First-principles data

Calculations on C14H22 (P21/c) with r2SCAN+rVV10 yield a conduction-band density-of-states effective mass of 10 mₑ, a 300 K effective density of conduction-band states NC of 8e+20 per cm³, an energy offset of the second conduction band from the first of 0.00 eV, a hole mass of 3.5 mₑ, a hole DOS mass mdh of 3.5 mₑ and an effective density of states for holes at T = 300 K of 1.6e+20 per cm³. Calculations on Zn4CdS5 (P3m1) with DFT-r2SCAN yield a conduction-band density-of-states effective mass of 0.25 mₑ, a 300 K effective density of conduction-band states NC of 3.2e+18 per cm³, an energy offset of the second conduction band from the first of 0.42 eV, a hole mass of 1.4 mₑ, a hole DOS mass mdh of 1.8 mₑ and an effective density of states for holes at T = 300 K of 6.1e+19 per cm³. Calculations on ThCs2Br4F2 (C2/m) with r2SCAN+rVV10 yield a conduction-band density-of-states effective mass of 3.0 mₑ, a 300 K effective density of conduction-band states NC of 1.3e+20 per cm³, an energy offset of the second conduction band from the first of 0.07 eV, a hole mass of 2.1 mₑ, a hole DOS mass mdh of 3.1 mₑ and an effective density of states for holes at T = 300 K of 1.3e+20 per cm³. With DFT-r2SCAN, we obtain for SnY2Rb2O6 (C2/m) a conduction-band density-of-states effective mass of 0.48 mₑ, a 300 K effective density of conduction-band states NC of 8.3e+18 per cm³, an energy offset of the second conduction band from the first of 1.87 eV, a hole mass of 3.3 mₑ, a hole DOS mass mdh of 5.3 mₑ and an effective density of states for holes at T = 300 K of 3.1e+20 per cm³. Calculations on PbLiF3 (R3c) with DFT-r2SCAN yield a conduction-band density-of-states effective mass of 1.1 mₑ, a 300 K effective density of conduction-band states NC of 2.9e+19 per cm³, an energy offset of the second conduction band from the first of 1.23 eV, a hole mass of 2.0 mₑ, a hole DOS mass mdh of 8.6 mₑ and an effective density of states for holes at T = 300 K of 6.3e+20 per cm³. Calculations on YbSiF7 (P21) with DFT-r2SCAN yield a conduction-band density-of-states effective mass of 27 mₑ, a 300 K effective density of conduction-band states NC of 3.5e+21 per cm³, an E(next same-spin CB) − E(lowest CB) of 0.00 eV, a hole DOS mass mdh of 36 mₑ, an effective density of states for holes at T = 300 K of 5.3e+21 per cm³ and an energy separation to the next valence band of the same spin of 0.00 eV. Calculations on MoNbFeO6 (P42nm) with r2SCAN+U yield a conduction-band density-of-states effective mass of 6.5 mₑ, a 300 K effective density of conduction-band states NC of 4.2e+20 per cm³, an E(next same-spin CB) − E(lowest CB) of 0.00 eV, a hole mass of 7.4 mₑ, a hole DOS mass mdh of 19 mₑ and an effective density of states for holes at T = 300 K of 2e+21 per cm³. Calculations on CeTlNaS3 (P21/m) with r2SCAN+rVV10 yield a conduction-band density-of-states effective mass of 34 mₑ, a 300 K effective density of conduction-band states NC of 5e+21 per cm³, an energy offset of the second conduction band from the first of 0.00 eV, a hole mass of 2.0 mₑ, a hole DOS mass mdh of 3.4 mₑ and an effective density of states for holes at T = 300 K of 1.6e+20 per cm³.